First-principles data

BaBiIO6 (P312) by r2SCAN meta-GGA -> modulus of rigidity 22.1 GPa, E-modulus 60.1 GPa, Poisson's ratio (μ) 0.36, ρ_calc 6.01 g/cm3, K 62.2 GPa, universal anisotropy index (5G_V/G_R + K_V/K_R − 6) 1.5
Sc3IrAl3Si2 (P-62m) by r2SCAN meta-GGA -> modulus of rigidity 89 GPa, E-modulus 214 GPa
La3CuO6 (P2/m) by r2SCAN+U+rVV10 -> modulus of rigidity 57 GPa, E-modulus 149 GPa
BaCaI4 (P2/c) by r2SCAN+rVV10 -> modulus of rigidity 9 GPa, E-modulus 23 GPa
TaWB2 (Amm2) by r2SCAN meta-GGA -> modulus of rigidity 216 GPa, E-modulus 532 GPa
Y2Mg3Cu4 (C2/m) by r2SCAN meta-GGA -> modulus of rigidity 23.7 GPa, E-modulus 63.7 GPa, Poisson's ratio (μ) 0.34, ρ_calc 4.87 g/cm3, K 65.9 GPa, universal anisotropy index (5G_V/G_R + K_V/K_R − 6) 1.6
CaZnSn (P63/mmc) by r2SCAN meta-GGA -> modulus of rigidity 36.3 GPa, E-modulus 86.5 GPa, Poisson's ratio (μ) 0.19, ρ_calc 4.95 g/cm3, K 41.0 GPa, universal anisotropy index (5G_V/G_R + K_V/K_R − 6) 0.85
Cu2ZrF8 (I222) by r2SCAN meta-GGA -> modulus of rigidity 24.9 GPa, E-modulus 61.4 GPa, Poisson's ratio (μ) 0.23, ρ_calc 4.44 g/cm3, K 17.7 GPa, universal anisotropy index (5G_V/G_R + K_V/K_R − 6) 6.7
SrAuIn6 (P4/mmm) by r2SCAN meta-GGA -> modulus of rigidity 15 GPa, E-modulus 41 GPa
Cs2Zn3S4 (Ibam) by r2SCAN+rVV10 -> modulus of rigidity 20.7 GPa, E-modulus 52.0 GPa, Poisson's ratio (μ) 0.26, ρ_calc 4.34 g/cm3, K 35.5 GPa, universal anisotropy index (5G_V/G_R + K_V/K_R − 6) 0.19 [lab value: density = 4.22 g/cm³ (Cs2Mn3S4 type, directly measured density)]
schneiderhöhnite (Fe4As5O13) by r2SCAN+U -> modulus of rigidity 30.2 GPa, E-modulus 75.3 GPa, Poisson's ratio (μ) 0.25, ρ_calc 4.44 g/cm3, K 47.3 GPa, universal anisotropy index (5G_V/G_R + K_V/K_R − 6) 0.98 [lab value: density = 4.3 g/cm³ (schneiderhöhnite)]
Sc3RhGaAl2Sn2 (Amm2) by r2SCAN meta-GGA -> modulus of rigidity 60.5 GPa, E-modulus 149 GPa, Poisson's ratio (μ) 0.23, ρ_calc 5.70 g/cm3, K 92.8 GPa, universal anisotropy index (5G_V/G_R + K_V/K_R − 6) 0.20
FeCoNi3 (Cmcm) by r2SCAN meta-GGA -> modulus of rigidity 97.8 GPa, E-modulus 254 GPa, Poisson's ratio (μ) 0.30, ρ_calc 8.93 g/cm3, K 212 GPa, universal anisotropy index (5G_V/G_R + K_V/K_R − 6) 1.7
GeP2Se6 (R3) by r2SCAN+rVV10 -> modulus of rigidity 15.8 GPa, E-modulus 38.7 GPa, Poisson's ratio (μ) 0.23, ρ_calc 4.53 g/cm3, K 20.7 GPa, universal anisotropy index (5G_V/G_R + K_V/K_R − 6) 3.6
Ba2MgIrO6 (P-3m1) by r2SCAN meta-GGA -> modulus of rigidity 67 GPa, E-modulus 170 GPa
BiMnO3 (C2/c) by r2SCAN+U -> modulus of rigidity 58.5 GPa, E-modulus 148 GPa, Poisson's ratio (μ) 0.27, ρ_calc 8.30 g/cm3, K 102 GPa, universal anisotropy index (5G_V/G_R + K_V/K_R − 6) 0.44 [lab value: BiMnO3 (perovskite): density = 8.43 g/cm³ (from unit-cell volume)]
Co5CuGa4 (P4/mmm) by r2SCAN meta-GGA -> modulus of rigidity 79.3 GPa, E-modulus 206 GPa, Poisson's ratio (μ) 0.30, ρ_calc 9.02 g/cm3, K 173 GPa, universal anisotropy index (5G_V/G_R + K_V/K_R − 6) 1.4
Nb4CTe5 (C2/m) by r2SCAN meta-GGA -> modulus of rigidity 35.6 GPa, E-modulus 85.1 GPa, Poisson's ratio (μ) 0.20, ρ_calc 7.34 g/cm3, K 41.8 GPa, universal anisotropy index (5G_V/G_R + K_V/K_R − 6) 0.64
KSbF4 (Pmmn) by r2SCAN meta-GGA -> modulus of rigidity 12.7 GPa, E-modulus 31.5 GPa, Poisson's ratio (μ) 0.24, ρ_calc 3.71 g/cm3, K 20.0 GPa, universal anisotropy index (5G_V/G_R + K_V/K_R − 6) 1.1
Ni10Sn5P3 (P-1) by r2SCAN meta-GGA -> modulus of rigidity 62.0 GPa, E-modulus 162 GPa, Poisson's ratio (μ) 0.31, ρ_calc 8.22 g/cm3, K 141 GPa, universal anisotropy index (5G_V/G_R + K_V/K_R − 6) 0.13
C8H23AgN2O5 (P-1) by r2SCAN+rVV10 -> modulus of rigidity 5.8 GPa, E-modulus 15.5 GPa, Poisson's ratio (μ) 0.34, ρ_calc 1.76 g/cm3, K 14.6 GPa, universal anisotropy index (5G_V/G_R + K_V/K_R − 6) 1.3
Cs2MgFe(CN)6 (Fm-3m) by r2SCAN meta-GGA -> modulus of rigidity 17.7 GPa, E-modulus 48.0 GPa, Poisson's ratio (μ) 0.35, ρ_calc 2.98 g/cm3, K 54.8 GPa, universal anisotropy index (5G_V/G_R + K_V/K_R − 6) 5.7
Mg3Ti2VN6 (C2/m) by r2SCAN meta-GGA -> modulus of rigidity 142 GPa, E-modulus 350 GPa
Y2AlGe2 (Immm) by r2SCAN meta-GGA -> modulus of rigidity 56.1 GPa, E-modulus 138 GPa, Poisson's ratio (μ) 0.23, ρ_calc 5.44 g/cm3, K 83.9 GPa, universal anisotropy index (5G_V/G_R + K_V/K_R − 6) 0.23